r2SCAN predicts that Sc2HfZn5 [I4/mmm] has a cohesive energy with spin-orbit coupling of 2.96 eV/atom.
r2SCAN predicts that Ca$_3$TaN$_3$ [Cmcm, orthorhombic] has a cohesive energy with spin-orbit coupling of 5.27 eV/atom.
r2SCAN gives K$_3$PtHS$_2$O$_6$Cl$_2$ [Cmc2$_1$, orthorhombic] a cohesive energy with spin-orbit coupling of 3.97 eV/atom.
r2SCAN predicts that Y$_2$Pt$_2$S$_7$ [Fd$\bar{3}$m, cubic] has a cohesive energy with spin-orbit coupling of 4.80 eV/atom.
r2SCAN gives L12 NiPt$_3$ a cohesive energy with spin-orbit coupling of 5.08 eV/atom.
r2SCAN+rVV10 gives Na$_2$HfCl$_6$ [R$\bar{3}$, rhombohedral] a cohesive energy with spin-orbit coupling of 3.99 eV/atom.
r2SCAN gives Ca$_5$TaN$_5$ [Pbcm, orthorhombic] a cohesive energy with spin-orbit coupling of 5.12 eV/atom.
r2SCAN predicts that orthorhombic K2IrCl5·H2O [Pnma] has a cohesive energy with spin-orbit coupling of 3.39 eV/atom.
r2SCAN gives KTaSiS$_5$ [P$\bar{1}$, triclinic] a cohesive energy with spin-orbit coupling of 4.59 eV/atom.
r2SCAN predicts that cubic perovskite NaTaO$_3$ has a cohesive energy with spin-orbit coupling of 6.29 eV/atom.